Calculated properties

hexagonal Cl₂Ti (P6₃/mmc, No. 194) by r2SCAN -> calculated EP at the smallest direct gap 0.86 eV, calculated absorption onset offset E_onset − Eg 0.23 eV
NaCl-type ErAs (100)/tetragonal Bi₂O₂Se (103) junction by r²SCAN+rVV10 (remark: this method failed a lab check: work of separation) -> interface separation energy 1.40 J/m²
orthorhombic BiSb₃Ti₂ (Fmm2, No. 42), +1% biaxial strain in the (001) plane, other dimensions held by GAM -> density of states within about 0.2 eV of the Fermi energy 0.475 states/eV per atom, E_strained − E_unstrained 1.393 meV per atom, mean in-plane stress σ∥ (positive = tensile) 1.757 GPa
orthorhombic CaCrO₃ (Pnma, No. 62) by r2SCAN -> volume magnetization μ0M 0.00 T, energy advantage of parallel spin alignment over the best alternative arrangement -25 meV per magnetic atom
orthorhombic Mn₃Nb₄Ru (Pmmm, No. 47) by r2SCAN -> product of resistivity and electron mean free path along the least favourable axis 17.9 ×10⁻¹⁶ Ω m²
orthorhombic AuSn₄Sr (Cmcm, No. 63) by r2SCAN -> N_4d(EF) of Sr in states/(eV·Sr atom) 0.27, N_5d(EF) of Au in states/(eV·Au atom) 0.099, N_5s(EF) of Sn in states/(eV·Sn atom) 0.077, N_5p(EF) of Sn in states/(eV·Sn atom) 0.42
cubic Bi₃LiO₁₂Ra₄ (Im3̄m, No. 229) by r2SCAN -> average volume per atom 16.0 Å³ per atom
rhombohedral ordered Mg₀.₅Zn₀.₅S₀.₇₅Te₀.₂₅ (R3m, No. 160) by SevenNet-l3i5 (machine-learned potential) -> bulk elastic modulus 51 GPa